First-principles data

Crystal, Symmetry, Functional, Bare plasma frequency ω_pl [eV], Root mean square (RMS) electron velocity on the Fermi surface [×10⁵ m/s], Bulk resistivity × electron mean free path [×10⁻¹⁶ Ω m²], Plasma frequency along the direction where it is lowest [eV], Plasma frequency along the direction where it is highest [eV], Resistivity–mean free path product along the best axis [×10⁻¹⁶ Ω m²]
BiSbAs, No. 12, r²SCAN+rVV10, 2.13, 6.88, 77.8, 2.01, 2.31, 67.2